Simulation summary

According to r2SCAN, ScIr2In [P4/mmm] has a volume of the unit cell (Z = 1) of 66.04 Å³ and a volume per atom of 16.51 Å³.

According to PET-OMat-S (machine-learned potential), Ni$_{4}$SiGe$_{3}$ [No. 6] has a volume of the unit cell of 106.1 Å³, a number of formula units Z of 1 and a volume per atom of 13.27 Å³.

At the r2SCAN level, PtNiGeSi [Pmn21] shows a volume of the unit cell of 114.3 Å³ and a number of atoms in the cell of 8.

At the r2SCAN level, HfSnTe₄ [Imma, #74] shows a volume of the unit cell (24 atoms) of 801.9 Å³ and a volume per atom of 33.41 Å³.

At the r2SCAN level, Hf$_{2}$GeN$_{4}$ [No. 227] shows a volume of the unit cell (56 atoms) of 680.4 Å³.

At the PBEsol level, CoNi$_{4}$ [No. 87] shows a volume of the unit cell (Z = 2) of 103.6 Å³.

According to PET-MAD-S 1.6 (machine-learned potential), Ta$_{3}$VO$_{10}$ [No. 38] has a volume of the unit cell (28 atoms) of 455.3 Å³ and a volume per atom of 16.26 Å³.

At the HSEsol level, Zn$_{2}$AlO$_{2}$N [No. 36] shows a volume of the unit cell of 265.2 Å³ and a number of formula units Z of 4.

According to r2SCAN, lanthanum copper oxysulfide (LaCuOS) [No. 129] has a volume of the unit cell (8 atoms) of 135.2 Å³.

According to r2SCAN, Cr$_{2}$RhIr$_{5}$ [No. 38] has a volume of the unit cell of 218.1 Å³ and a number of formula units Z of 2.

At the AM05 level, Y$_{2}$B$_{2}$O$_{4}$SeS [No. 8] shows a volume of the unit cell of 375.1 Å³, a number of formula units Z of 2 and a volume per atom of 18.75 Å³.

According to r2SCAN, La$_{2}$Ni$_{17}$ [No. 191] has a volume of the unit cell (Z = 1) of 242.8 Å³ and a volume per atom of 12.78 Å³.

At the r2SCAN level, Fe$_{4}$CoSi [No. 123] shows a volume of the unit cell (Z = 1) of 66.90 Å³.

According to r2SCAN, BeZnAl$_{6}$As$_{8}$ [No. 156] has a volume of the unit cell (16 atoms) of 353.3 Å³.

At the r2SCAN level, Tl$_{2}$Ca$_{3}$O$_{6}$ [No. 55] shows a volume of the unit cell of 621.3 Å³ and a number of formula units Z of 4.

At the r2SCAN level, Be$_{2}$SnSiAs$_{4}$ [No. 82] shows a volume of the unit cell of 329.5 Å³ and a number of atoms in the cell of 16.